First-principles data

compound; space group; method; mean electron effective mass [electron masses]
Sr2Cu2HfSe5; C2/m; HSE06 hybrid DFT; 0.39